Calculated properties

CsF8Tc [P4/nmm] | r2SCAN meta-GGA | volume of the conventional unit cell 313.4 Å³ | number of formula units Z 2
Ga3NiRh2 [P4/mmm] | r2SCAN meta-GGA | unit-cell volume 78.12 Å³ | number of formula units Z 1
BiO12P3Pb3 [Cc] | r2SCAN meta-GGA | cell volume (76 atoms) 1130 Å³
anhydrous magnesium sulfate (MgSO4) [Cmcm] | PET-MAD-S 1.6 (machine-learned potential) | cell volume V (24 atoms) 264.3 Å³
selenious anhydride (SeO2) [P1] | rev-vdW-DF2 | volume of the unit cell 95.52 Å³ | number of formula units Z 2 | volume per atom 15.92 Å³
Ag2BInSe4 [I-4] | PET-OMat-S (machine-learned potential) | unit cell volume (16 atoms) 386.4 Å³
BaCuS2 [P4/mmm] | HSE06 hybrid DFT | volume of the unit cell (Z = 1) 96.90 Å³ | volume per atom 24.22 Å³
Bi2S3Se [Cmc21] | vdW-DF-cx | unit-cell volume 587.5 Å³ | number of formula units Z 4
CCrHfN [P3m1] | DFT (PBEsol) | unit cell volume 39.85 Å³ | number of formula units Z 1 | volume per atom 9.963 Å³
CuLaPt2 [Cmmm] | HSE06 hybrid DFT | volume of the unit cell (Z = 2) 147.2 Å³
BrClI2K2Mg [Immm] | r2SCAN meta-GGA | volume of the conventional unit cell 474.0 Å³ | number of formula units Z 2 | volume per atom 33.86 Å³
Mo4Nb3W [P4/mmm] | PET-MAD-S 1.6 (machine-learned potential) | volume of the unit cell 132.5 Å³ | number of atoms in the cell 8 | volume per atom 16.57 Å³
Ca2Mg5As3N2 [I4/mmm] | r2SCAN meta-GGA | unit cell volume 420.0 Å³ | number of formula units Z 2
GeRuTi [P63/mmc] | r2SCAN meta-GGA | unit cell volume (6 atoms) 86.84 Å³
ThRuSi2 [Cmcm] | r2SCAN meta-GGA | volume of the conventional unit cell (Z = 4) 295.5 Å³
SrPdAl3 [Fmm2] | r2SCAN meta-GGA | cell volume (Z = 4) 418.0 Å³
Bi2LuY [C2/m] | MACE-MPA-0 (machine-learned potential) | volume of the unit cell 247.9 Å³ | number of atoms in the cell 8
O8PbS2 [C2/m] | DFT-LDA | conventional cell volume (22 atoms) 281.6 Å³
lanthanum oxyselenide (La2O2Se) [I4/mmm] | PET-OMat-S (machine-learned potential) | unit cell volume (10 atoms) 208.6 Å³ | volume per atom 20.86 Å³
Co2FeMn [Imm2] | DFT (PBEsol) | unit cell volume (Z = 2) 89.21 Å³
Al4As3Sb [P-43m] | PET-OMat-S+D3(BJ) (machine-learned potential) | conventional cell volume 194.4 Å³ | number of formula units Z 1 | volume per atom 24.30 Å³
Co3Ta [P63/mmc] | r2SCAN meta-GGA | conventional cell volume 93.22 Å³ | number of formula units Z 2 | volume per atom 11.65 Å³
Cu2LiS2 [I-42d] | r2SCAN meta-GGA | unit cell volume (20 atoms) 307.4 Å³
platinum (Pt) [P63/mmc] | optB88-vdW | volume of the conventional unit cell (4 atoms) 63.46 Å³
SbBN2 [Pmmn] | rev-vdW-DF2 | unit cell volume (8 atoms) 93.30 Å³
HfS5SeZr2 [Cm] | HSE06+D3 | cell volume 423.8 Å³ | number of atoms in the cell 18 | volume per atom 23.54 Å³
Al3NV [Pm-3m] | SevenNet-l3i5 (machine-learned potential) | unit-cell volume 64.47 Å³ | number of formula units Z 1
Tl2CuCoCl6 [C2/m] | r²SCAN+rVV10 | unit-cell volume 457.8 Å³ | number of formula units Z 2
rock-salt ThN [Fm-3m] | DFT (PBEsol) | unit cell volume 134.8 Å³ | number of formula units Z 4
ClF3Rb4 [Pm-3m] | DFT (PBE) | unit cell volume 225.3 Å³ | number of formula units Z 1
TiHf2NbC4 [Pmm2] | r²SCAN+SOC | unit cell volume 92.64 Å³ | number of formula units Z 1
tellurium (Te) [P3221] | r²SCAN+D3(BJ) | conventional cell volume 336.2 Å³ | number of atoms in the cell 9